Calculated properties

Hf4CoP [P4/mcc]; DFT-r2SCAN; unit cell volume 213.7 Å³; number of formula units Z 2
NiAu4Cu3 [Pmmm]; HISS (remark: doubtful: it relaxed to a cell whose proportions differ from the given one's by over 8%); unit cell volume 116.1 Å³; number of atoms in the cell 8; volume per atom 14.51 Å³
Al4HfS8 [P2/m]; r2SCAN+D4; unit cell volume (Z = 1) 282.0 Å³; volume per atom 21.69 Å³
Ru2CuAl4 [R-3m]; DFT-PBEsol; volume of the conventional unit cell (hexagonal axes, Z = 3) 296.8 Å³
WAg2Cu [P4/mmm]; DFT-PBEsol; conventional cell volume (Z = 1) 59.76 Å³
CoFePtNi [P4mm]; MACE-MPA-0 (machine-learned potential); unit cell volume 51.25 Å³; number of formula units Z 1
PbTa2V2O11 [R-3m]; DFT-PBEsol; unit-cell volume (hexagonal axes, 48 atoms) 721.1 Å³
HfTi3Si4 [Pm]; DFT-r2SCAN; cell volume V 122.6 Å³; number of formula units Z 1
BaCaMg4Sb2Bi2 [Cm]; DFT-PBEsol; cell volume V 613.3 Å³; number of formula units Z 2
SnW2Se6 [C2/m]; r2SCAN+rVV10; unit-cell volume (18 atoms) 417.1 Å³
Ga3Al4As4Sb3 [R3m]; DFT-PBEsol; unit cell volume (hexagonal axes, 42 atoms) 1063 Å³; volume per atom 25.32 Å³
Re3N [P-6m2]; DFT-r2SCAN; cell volume 48.85 Å³; number of formula units Z 1
Zr3Ti4N7 [C2/m]; DFT-PBEsol; unit cell volume 292.4 Å³; number of formula units Z 2; volume per atom 10.44 Å³
211 MAX phase V2AlC; DFT-PBEsol; volume of the conventional unit cell (8 atoms) 93.66 Å³; volume per atom 11.71 Å³
TiNbSi2 [C2/m]; DFT-r2SCAN; unit cell volume 121.4 Å³; number of formula units Z 2; volume per atom 15.17 Å³
Sc6AlN7 [R-3]; DFT-PBEsol; unit cell volume (hexagonal axes) 452.8 Å³; number of formula units Z 3
KCo2SbAs [I4mm]; PET-OMat-S (machine-learned potential); volume of the conventional unit cell 216.0 Å³; number of atoms in the cell 10
PbSn4MgSe6 [P2/m]; DFT-r2SCAN; unit-cell volume 321.0 Å³; number of formula units Z 1
Ba2InPO6 [Fm-3m]; DFT (LDA); conventional cell volume 482.1 Å³; number of atoms in the cell 40
TaNbSe2Cl2 [P3m1]; r2SCAN+D4; unit cell volume 126.3 Å³; number of formula units Z 1; volume per atom 21.05 Å³
ScMo2B4 [Immm]; DFT-r2SCAN; unit cell volume 139.9 Å³; number of formula units Z 2; volume per atom 9.990 Å³
CsRb3Se2 [P-4m2]; DFT-r2SCAN; conventional cell volume 271.3 Å³; number of formula units Z 1
MnFe6Pt2Pd [P4mm]; DFT-PBEsol; unit cell volume 123.1 Å³; number of formula units Z 1
Mg2FeTaN4 [P2/m]; SevenNet-0 (machine-learned potential) (remark: not the ground state); conventional cell volume (8 atoms) 83.06 Å³; volume per atom 10.38 Å³